{"formula": "ordered Rb0.5K0.25Na0.25Cl", "sg": "Imma", "xc": "r2SCAN+rVV10", "abs(CQ) for Na [MHz]": 0.568, "frequency of the uppermost Na NQR line [MHz]": 0.317}
{"formula": "CaNiPd", "sg": "Imma", "xc": "r2SCAN", "abs(CQ) for Ni [MHz]": 8.85, "frequency of the uppermost Ni NQR line [MHz]": 4.70, "electric field gradient Vzz at Pd [×10²¹ V/m²]": -12.4, "Pd quadrupolar asymmetry parameter ηQ": 0.34, "abs(CQ) for Pd [MHz]": 197, "frequency of the uppermost Pd NQR line [MHz]": 57.9}
{"formula": "NaInTeSe", "sg": "Cc", "xc": "r2SCAN+rVV10", "abs(CQ) for In [MHz]": 150, "frequency of the uppermost In NQR line [MHz]": 24.9, "electric field gradient Vzz at Te [×10²¹ V/m²]": -33.0, "Te quadrupolar asymmetry parameter ηQ": 0.76, "electric field gradient Vzz at Se [×10²¹ V/m²]": -21.5, "Se quadrupolar asymmetry parameter ηQ": 0.60}
{"formula": "Ba2OSe", "sg": "I-42d", "xc": "r2SCAN+rVV10", "abs(CQ) for O [MHz]": 0.440, "frequency of the uppermost O NQR line [MHz]": 0.132, "electric field gradient Vzz at Se [×10²¹ V/m²]": 4.28, "Se quadrupolar asymmetry parameter ηQ": 0.00}
{"formula": "kesterite Cu2ZnGeS4", "sg": "I-4", "xc": "r2SCAN", "abs(CQ) for Ge [MHz]": 0.454, "frequency of the uppermost Ge NQR line [MHz]": 0.076, "electric field gradient Vzz at S [×10²¹ V/m²]": 12.4, "S quadrupolar asymmetry parameter ηQ": 0.25, "abs(CQ) for S [MHz]": 20.8, "frequency of the uppermost S NQR line [MHz]": 10.5}
{"formula": "C10H15CaNO9P2", "sg": "P-1", "xc": "r2SCAN+rVV10", "abs(CQ) for N [MHz]": 0.865, "frequency of the uppermost N NQR line [MHz]": 0.659}
{"formula": "Ca2Ir3As4", "sg": "Fmmm", "xc": "r2SCAN", "abs(CQ) for As [MHz]": 103, "frequency of the uppermost As NQR line [MHz]": 51.6}
{"formula": "BaZn(CO3)2", "sg": "R-3", "xc": "r2SCAN", "abs(CQ) for Zn [MHz]": 1.39, "frequency of the uppermost Zn NQR line [MHz]": 0.417, "electric field gradient Vzz at C [×10²¹ V/m²]": 2.97, "C quadrupolar asymmetry parameter ηQ": 0.00, "electric field gradient Vzz at O [×10²¹ V/m²]": -12.8, "O quadrupolar asymmetry parameter ηQ": 0.96}
{"formula": "K2NaCo(CN)6", "sg": "P21/c", "xc": "r2SCAN", "abs(CQ) for Na [MHz]": 0.426, "frequency of the uppermost Na NQR line [MHz]": 0.216, "electric field gradient Vzz at Co [×10²¹ V/m²]": -0.27, "Co quadrupolar asymmetry parameter ηQ": 0.32, "abs(CQ) for Co [MHz]": 2.70, "frequency of the uppermost Co NQR line [MHz]": 0.572}
{"formula": "ZrTa2Si", "sg": "Cmcm", "xc": "r2SCAN", "abs(CQ) for Ta [MHz]": 1220, "frequency of the uppermost Ta NQR line [MHz]": 250, "electric field gradient Vzz at Si [×10²¹ V/m²]": -0.70, "Si quadrupolar asymmetry parameter ηQ": 0.87}
{"formula": "Cu2ZnSiSe4", "sg": "I-42m", "xc": "r2SCAN", "abs(CQ) for Zn [MHz]": 7.60, "frequency of the uppermost Zn NQR line [MHz]": 2.28, "electric field gradient Vzz at Si [×10²¹ V/m²]": 0.171, "Si quadrupolar asymmetry parameter ηQ": 0.00, "electric field gradient Vzz at Se [×10²¹ V/m²]": 24.2, "Se quadrupolar asymmetry parameter ηQ": 0.47}
{"formula": "Sc2MgAg2", "sg": "P4/mbm", "xc": "r2SCAN", "abs(CQ) for Mg [MHz]": 7.72, "frequency of the uppermost Mg NQR line [MHz]": 2.32, "electric field gradient Vzz at Ag [×10²¹ V/m²]": 7.57, "Ag quadrupolar asymmetry parameter ηQ": 0.70}
{"formula": "KNaPdCl6", "sg": "P312", "xc": "r2SCAN+rVV10", "abs(CQ) for Na [MHz]": 1.37, "frequency of the uppermost Na NQR line [MHz]": 0.684, "electric field gradient Vzz at Cl [×10²¹ V/m²]": 28.1, "Cl quadrupolar asymmetry parameter ηQ": 0.12, "abs(CQ) for Cl [MHz]": 55.4, "frequency of the uppermost Cl NQR line [MHz]": 27.8}
{"formula": "Ba2MnNpS6", "sg": "C2/m", "xc": "r2SCAN", "abs(CQ) for Mn [MHz]": 3.02, "frequency of the uppermost Mn NQR line [MHz]": 0.823}
{"formula": "LiZn2F5", "sg": "Cmcm", "xc": "r2SCAN", "abs(CQ) for Zn [MHz]": 4.53, "frequency of the uppermost Zn NQR line [MHz]": 1.28}
{"formula": "Ni2Pd2Zn3", "sg": "R-3m", "xc": "r2SCAN", "abs(CQ) for Pd [MHz]": 32.8, "frequency of the uppermost Pd NQR line [MHz]": 9.84}